Formula, Space group, Theory, Remark, Result
TlMnBr₂Cl, P4/mmm, r2SCAN+U+rVV10, -, volume of the unit cell 138.8 Å³; number of formula units Z 1
KBe₄As₃, P4/mmm, r2SCAN, -, volume of the unit cell (8 atoms) 139.0 Å³
SnP₃, R3̄m, r2SCAN, -, "volume of the unit cell (hexagonal axes, Z = 6) 510.6 Å³"
BaSm₂PdO₅, P4/mbm, r2SCAN, -, volume of the unit cell (18 atoms) 261.9 Å³; volume per atom 14.55 Å³
SiO₂, C2, non-SCC DFTB (tight binding), -, volume of the unit cell (24 atoms) 388.9 Å³
PdRu₃GeSi₃, Pm, SevenNet-l3i5 (machine-learned potential), -, volume of the unit cell 114.5 Å³; number of atoms in the cell 8; volume per atom 14.31 Å³
FePt₃, P4/mmm, PBEsol, not the ground state, volume of the unit cell (4 atoms) 56.77 Å³
Li₂PbGeS₄, I4̄2m, r2SCAN, -, volume of the unit cell (16 atoms) 334.9 Å³
FeCoNi₅Pt, Immm, MACE-MPA-0 (machine-learned potential), -, volume of the unit cell 188.7 Å³; number of formula units Z 2
Cs₃LiSi₄As₄Te₄, R3m, r2SCAN, -, volume of the unit cell (hexagonal axes) 2360 Å³; number of formula units Z 3
Li2AuGa, F-43m, PBEsol, -, volume of the unit cell (16 atoms) 231.7 Å³; volume per atom 14.48 Å³
CrN₆H₁₈I₇, C2/m, r2SCAN+U+rVV10, -, volume of the unit cell 993.3 Å³; number of atoms in the cell 64